First-principles data

At the r2SCAN with HSE06 band edges level, an yttrium-on-scandium antisite defect in monoclinic Y₅ScN₆ in #12 (growth conditions most conducive to defect formation) (remark: Its formation energy is below zero at every Fermi level, so either the crystal takes up this defect in bulk, or a competing phase that would limit it isn't listed) shows a formation energy (charge 0, Fermi level at VBM) of -0.33 eV.
At the r2SCAN+rVV10 with HSE06 band edges level, oxygen-site fluorine in monoclinic Bi₂WO₄(TeO₃)₂ in #15 (Wyckoff position 8f (0.22, -0.0, 0.45), at the chemical potential limit most favorable to the defect) shows a formation energy (charge +1, Fermi level at VBM) of -1.74 eV, a formation energy (charge 0, Fermi level at VBM) of 1.33 eV and a formation energy (charge -1, Fermi level at VBM) of 3.72 eV.
According to r2SCAN+rVV10 with HSE06 band edges, tin-site iron in 4H-SnS₂ (growth conditions most conducive to defect formation) has a formation energy (charge +2, Fermi level at VBM) of 0.83 eV, a formation energy (charge +1, Fermi level at VBM) of 0.67 eV, a formation energy (charge 0, Fermi level at VBM) of 1.16 eV, a formation energy (charge -1, Fermi level at VBM) of 2.61 eV and a formation energy (charge -2, Fermi level at VBM) of 5.05 eV.
At the r2SCAN with HSE06 band edges level, indium-site terbium in spinel ZnIn₂O₄ in #227 (growth conditions most conducive to defect formation) shows a formation energy (charge 0, Fermi level at VBM) of 0.76 eV.